* La2Ir2Ni [Immm]: r²SCAN+rVV10 cell volume V 207.1 Å³, number of formula units Z 2, volume per atom 20.71 Å³
* ZnCu₂ [I4/mmm, tetragonal]: DFT (PBE) cell volume V 76.25 Å³, number of formula units Z 2
* Rh2CoSb [I4/mmm]: DFT (r2SCAN) cell volume 116.5 Å³, number of atoms in the cell 8
* Sr₂CdAl₇ [P4̄m2, tetragonal]: DFT (PBEsol) cell volume V (10 atoms) 221.3 Å³, volume per atom 22.13 Å³
* BaAg2O2 [I41/amd]: MACE-MPA-0 (machine-learned potential) unit-cell volume 394.7 Å³, number of atoms in the cell 20
* CsZn₄P₃ [R3̄m, rhombohedral]: DFT (PBEsol) unit cell volume (hexagonal axes) 494.2 Å³, number of formula units Z 3
* Rb₄MoSeS₃ [R3m, rhombohedral]: DFT (PBE) cell volume (hexagonal axes) 956.0 Å³, number of formula units Z 3
* aluminum fluoride (AlF₃) [R3̄m, rhombohedral]: PET-MAD-S 1.6 (machine-learned potential) cell volume V (hexagonal axes, Z = 3) 139.8 Å³
* C₆H₅N₅ [Cc, monoclinic]: r²SCAN+rVV10 unit cell volume 598.4 Å³, number of formula units Z 4
* Y₃Fe₄Al₂ [P1̄, triclinic]: DFT (r2SCAN) cell volume 322.9 Å³, number of formula units Z 2
* YNbC₂ [R3̄m, rhombohedral]: DFT-LDA volume of the unit cell (hexagonal axes, 12 atoms) 150.8 Å³
* Mg₂Sc₂Zr [I4/mmm, tetragonal]: DFT (r2SCAN) conventional cell volume (Z = 2) 234.9 Å³
* PtAg [Pm3̄m, cubic]: TPSS unit cell volume (2 atoms) 32.30 Å³
* Sc₂GeSe₄ [C2/m, monoclinic]: hybrid DFT (HSE06) unit cell volume 343.9 Å³, number of atoms in the cell 14
* La₂Ni₃ZnSb₄ [P4̄m2, tetragonal]: DFT (r2SCAN) conventional cell volume (10 atoms) 209.6 Å³
* CuGaAsCl [I212121]: PBE+D3(BJ) volume of the conventional unit cell (Z = 4) 350.7 Å³